{"compound": "CuAs2O6", "space_group": "C2/c", "system": "(100) surface, ending in half a plane of Cu over O", "method": "r2SCAN", "perpendicular relaxation of the outermost copper atoms away from the slab's central plane [angstrom]": -0.80}
{"compound": "Nb14IrGa", "space_group": "Cmmm", "method": "r2SCAN", "Fermi-level DOS including spin-orbit effects [per eV per atom]": 0.82}